Calculations on the YInO3/Y0.5Bi0.5Ga0.75Lu0.25O3 heterojunction on Y0.5Bi0.5Ga0.75Lu0.25O3(001) with a dielectric-dependent hybrid with spin–orbit coupling yield a valence band offset of YInO3 with respect to Y0.5Bi0.5Ga0.75Lu0.25O3 of -0.678 eV, a computed Eg(YInO3) of 4.90 eV and a computed Eg(Y0.5Bi0.5Ga0.75Lu0.25O3) of 4.11 eV.
With r²SCAN with HSE06 band edges, we obtain for F on Se's site in SrCu2GeSe4 in Ama2 (site 4b at 0.25 0.05 0.25) a (+/-) charge transition level above the VBM of 0.92 eV and a (+/-) charge transition level below the CBM of 0.78 eV.
With r²SCAN, we obtain for the O-vacancy pair (O_As–Vac_Al) in zinc-blende AlAs (remark: v_Al can rearrange into a lower defect) a binding energy (> 0 is attractive) for O_As^• + Vac_Al^× -> (O_As-Vac_Al)^• of 1.33 eV, a binding energy (> 0 is attractive) for O_As^• + Vac_Al′ -> (O_As-Vac_Al)^× of 2.01 eV, a binding energy (> 0 is attractive) for O_As^• + Vac_Al′′ -> (O_As-Vac_Al)′ of 2.32 eV and a binding energy (> 0 is attractive) for O_As^• + Vac_Al′′′ -> (O_As-Vac_Al)′′ of 2.63 eV.
Calculations on Y3Ga4Ge2 (yttrium gallium germanide) in P-62m with r²SCAN yield an imaginary part of the dielectric constant due to interband transitions at 3 eV of 21 and an imaginary part of the dielectric constant due to interband transitions at 5 eV of 6.2.
Calculations on BaAg2In5 intermetallic in Immm with r²SCAN yield a stiffness matrix element C11 of 72.8 GPa, a stiffness matrix element C12 of 35.9 GPa, a stiffness matrix element C13 of 29.4 GPa, a stiffness matrix element C22 of 102 GPa, a stiffness matrix element C23 of 35.8 GPa and a stiffness matrix element C33 of 80.5 GPa.
Calculations on the (10-11) face of MgZr2 intermetallic in C2/m (t_film = 5.5 Å) with r²SCAN+SOC yield an electronic density of states near the Fermi level (within about 0.2 eV) of 0.865 states/eV per atom.
With r²SCAN, we obtain for LaTa2Ni9 intermetallic in R-3m a spectral width of the hyperbolic regime of 0.00 eV and an interband ε2 averaged over 800–2500 nm of 68.
With GGA-PBEsol, we obtain for PtCuGaMg intermetallic in F-43m a computed band-gap energy of 0.00 eV.